{"compound": "half-Heusler TiRhBi", "system": "negative charge carriers (e⁻)", "method": "r2SCAN+SOC", "remark": "The undoped crystal's own electrons and holes change the coefficient by 10 μV/K or more up to 10¹⁸ per cm³ at 600 K and up to 10¹⁹ at 900 K, and the second set's often at heavier doping and lower temperature too. Those values, of which some even have their sign reversed, hang on the gap, and on giving electrons and holes the same relaxation time", "(S²σ/τ)_max at room temperature [×10¹⁰ W/(m K² s)]": 32, "(S²σ/τ)_max at T = 600 K [×10¹⁰ W/(m K² s)]": 60, "(S²σ/τ)_max at T = 900 K [×10¹⁰ W/(m K² s)]": 73}
{"compound": "Se", "space_group": "C2221", "system": "negative charge carriers (e⁻)", "method": "r2SCAN+SOC", "(S²σ/τ)_max at room temperature [×10¹⁰ W/(m K² s)]": 20, "(S²σ/τ)_max at T = 600 K [×10¹⁰ W/(m K² s)]": 55, "(S²σ/τ)_max at T = 900 K [×10¹⁰ W/(m K² s)]": 88}
{"compound": "BaSr2O3", "space_group": "P-3m1", "system": "holes", "method": "r2SCAN+SOC", "(S²σ/τ)_max at room temperature [×10¹⁰ W/(m K² s)]": 45, "(S²σ/τ)_max at T = 600 K [×10¹⁰ W/(m K² s)]": 68}
{"compound": "ordered Sr0.5Ca0.5O", "space_group": "I41/amd", "system": "negative charge carriers (e⁻)", "method": "r2SCAN+SOC", "(S²σ/τ)_max at room temperature [×10¹⁰ W/(m K² s)]": 10, "(S²σ/τ)_max at T = 600 K [×10¹⁰ W/(m K² s)]": 31, "(S²σ/τ)_max at T = 900 K [×10¹⁰ W/(m K² s)]": 55}
{"compound": "MgIn2GeN4", "space_group": "I-42m", "system": "holes", "method": "HSE06+SOC", "highest power factor normalised by the relaxation time at room temperature with a Seebeck coefficient of magnitude no less than 100 microvolts per K [×10¹⁰ W/(m K² s)]": 16}
{"compound": "MgHg2Se3", "space_group": "Imm2", "system": "negative charge carriers (e⁻)", "method": "r2SCAN+SOC", "remark": "The undoped crystal's own electrons and holes change the coefficient by 10 μV/K or more up to 10¹⁸ per cm³ at 900 K, and the second set's often at heavier doping and lower temperature too. Those values hang on the gap, and on giving electrons and holes the same relaxation time. r2SCAN usually makes a gap too narrow. HSE06 gives these bands a gap of 0.88 eV", "(S²σ/τ)_max at room temperature [×10¹⁰ W/(m K² s)]": 0.97, "(S²σ/τ)_max at T = 600 K [×10¹⁰ W/(m K² s)]": 2.7, "(S²σ/τ)_max at T = 900 K [×10¹⁰ W/(m K² s)]": 5.1}
{"compound": "CdGa4P4S", "space_group": "R3m", "system": "holes in the valence band", "method": "HSE06+SOC", "highest power factor normalised by the relaxation time at 600 K with a Seebeck coefficient of magnitude no less than 100 microvolts per K [×10¹⁰ W/(m K² s)]": 15}
{"compound": "BaCaMgSbP", "space_group": "Cmc21", "system": "holes", "method": "HSE06+SOC", "(S²σ/τ)_max at room temperature [×10¹⁰ W/(m K² s)]": 7.0, "(S²σ/τ)_max at T = 600 K [×10¹⁰ W/(m K² s)]": 16, "(S²σ/τ)_max at T = 900 K [×10¹⁰ W/(m K² s)]": 27}
{"compound": "β-TeI", "space_group": "C2/m", "system": "electrons", "method": "r2SCAN+SOC", "remark": "The undoped crystal's own electrons and holes change the coefficient by 10 μV/K or more up to 10¹⁹ per cm³ at 900 K, and the second set's often at heavier doping and lower temperature too. Those values hang on the gap, and on giving electrons and holes the same relaxation time. r2SCAN usually makes a gap too narrow", "(S²σ/τ)_max at room temperature [×10¹⁰ W/(m K² s)]": 9.2, "(S²σ/τ)_max at T = 600 K [×10¹⁰ W/(m K² s)]": 19, "(S²σ/τ)_max at T = 900 K [×10¹⁰ W/(m K² s)]": 28}
{"compound": "R-Nb2O5", "system": "negative charge carriers (e⁻)", "method": "r2SCAN+SOC", "(S²σ/τ)_max at room temperature [×10¹⁰ W/(m K² s)]": 4.4, "(S²σ/τ)_max at T = 600 K [×10¹⁰ W/(m K² s)]": 15, "(S²σ/τ)_max at T = 900 K [×10¹⁰ W/(m K² s)]": 28}
{"compound": "Mg2HgCdSe4", "space_group": "I-42m", "system": "holes in the valence band", "method": "HSE06+SOC", "highest power factor normalised by the relaxation time at room temperature with a Seebeck coefficient of magnitude no less than 100 microvolts per K [×10¹⁰ W/(m K² s)]": 8.2}
{"compound": "alpha-GaN", "system": "negative charge carriers (e⁻)", "method": "HSE06+SOC", "(S²σ/τ)_max at room temperature [×10¹⁰ W/(m K² s)]": 1.8, "(S²σ/τ)_max at T = 600 K [×10¹⁰ W/(m K² s)]": 5.1, "(S²σ/τ)_max at T = 900 K [×10¹⁰ W/(m K² s)]": 9.2}
{"compound": "chalcopyrite BeSnAs2", "space_group": "I-42d", "system": "holes in the valence band", "method": "HSE06+SOC", "highest power factor normalised by the relaxation time at room temperature with a Seebeck coefficient of magnitude no less than 100 microvolts per K [×10¹⁰ W/(m K² s)]": 6.0, "highest power factor normalised by the relaxation time at 600 K with a Seebeck coefficient of magnitude no less than 100 microvolts per K [×10¹⁰ W/(m K² s)]": 22, "highest power factor normalised by the relaxation time at 900 K with a Seebeck coefficient of magnitude no less than 100 microvolts per K [×10¹⁰ W/(m K² s)]": 52}
{"compound": "CoAuS2", "space_group": "R-3m", "system": "electrons", "method": "r2SCAN+SOC", "remark": "The undoped crystal's own electrons and holes change the coefficient by 10 μV/K or more up to 10¹⁹ per cm³ at 600 K and up to 10²⁰ at 900 K, and the second set's often at heavier doping and lower temperature too. Those values hang on the gap, and on giving electrons and holes the same relaxation time. r2SCAN usually makes a gap too narrow. HSE06 gives these bands a gap of 1.19 eV", "(S²σ/τ)_max at room temperature [×10¹⁰ W/(m K² s)]": 21, "(S²σ/τ)_max at T = 600 K [×10¹⁰ W/(m K² s)]": 71, "(S²σ/τ)_max at T = 900 K [×10¹⁰ W/(m K² s)]": 130}
{"compound": "chalcopyrite CuGaSe2", "space_group": "I-42d", "system": "holes", "method": "HSE06+SOC", "(S²σ/τ)_max at room temperature [×10¹⁰ W/(m K² s)]": 10, "(S²σ/τ)_max at T = 600 K [×10¹⁰ W/(m K² s)]": 35, "(S²σ/τ)_max at T = 900 K [×10¹⁰ W/(m K² s)]": 64}
{"compound": "Bi6TeO12", "space_group": "R-3", "system": "holes in the valence band", "method": "HSE06+SOC", "(S²σ/τ)_max at room temperature [×10¹⁰ W/(m K² s)]": 12, "(S²σ/τ)_max at T = 600 K [×10¹⁰ W/(m K² s)]": 22, "(S²σ/τ)_max at T = 900 K [×10¹⁰ W/(m K² s)]": 26}